Calculated properties

When orthorhombic Sc2ZrAs (Cmcm) is calculated with r²SCAN, the average QTAIM charge of Sc is 1.23 e, the average QTAIM charge of Zr is -0.38 e and the average QTAIM charge of As is -2.08 e.

When CaMnO(BO3) (Pnma) is calculated with r2SCAN+U, the magnetic moment is 0.57 μB/atom.

When orthorhombic YF3(010) on a cubic La2Hf2O7(110) substrate is calculated with r2SCAN+rVV10 with HSE06 band edges, the valence band offset (YF3 relative to La2Hf2O7) is -3.37 eV and the conduction band offset (YF3 relative to La2Hf2O7) is 1.04 eV.

We ran r²SCAN on tetragonal Mg4Bi (I4/m) and found that its E_form is -0.06 eV atom⁻¹.

We ran r²SCAN on Na2PdO3 (C2/m) (at 300 K) and found that its median group velocity of heat-carrying phonons along the direction of highest thermal conductivity is 2.7 km/s and its median lifetime of heat-carrying phonons along the direction of highest thermal conductivity is 9.1 ps.

When triclinic SnSi3Sb4S4 (P1) is calculated with PBEsol+D3 (remark: doubtful: the gap is so narrow that the bands may be inverted), the hole effective mass (harmonic mean over directions) is 0.638 mₑ.

When monoclinic BaSrPdPtH8 (Cm) is calculated with MACE-MPA-0 (machine-learned potential), the incompressibility is 34 GPa.

We ran r²SCAN on tetragonal Na2ZnSiS4 (I-4) and found that its convex hull distance ΔE_hull is 17 meV atom⁻¹, its energy of cohesion is 3.64 eV atom⁻¹ and its ρ is 2.52 g/cm3.